Computed values

formula	symmetry	method	result
KSnTe₂	No. 140	r²SCAN	unit cell volume (16 atoms) 565.4 Å³
BaSrSn2O4	Pmm2	PBEsol	unit cell volume 175.2 Å³; number of atoms in the cell 8